First-principles data

Formula  Space group  Functional  HSE06 refractive index  HSE06 birefringence
RaLiF3  Pm-3m  HSE06, on the structure from r²SCAN, of the electrons alone  1.578  0.000
alpha-CaAlF5  C2/c  HSE06, on the structure from r²SCAN, of the electrons alone, at long wavelengths  1.383  0.005